Calculated properties

Nb4Ra5O15 (space group P-3m1), temperature: 300 by Boltzmann equation in the hybrid HSE06 -> phonon ⟨Γ/ω⟩ at room temperature (HSE06, BTE) 16.41 %
L12 CdPt3, ε_biax = +1.6% in the (001) plane by LDA -> lowest zone-center optical phonon frequency (negative if imaginary) 104.7 cm⁻¹
Al5C3N (space group P6_3mc), uniaxial strain ∥ [11-20]: -0.5% by vdW-DF3-opt2 -> calculated direct gap E_g,dir 1.567 eV
PaLi3S4 (space group P2/c), Zr-for-Pa substitution by the study of a defect (r²SCAN, along one configuration coordinate) -> FWHM of the defect emission band at room temperature 0.52 eV, Huang–Rhys parameter S of the defect center 28.6